Computed values

r2SCAN meta-GGA run on Ru2 Tm1 (space group P63/mmc) finished: average Tm Bader charge = 1.54 e, average Ru Bader charge = -0.77 e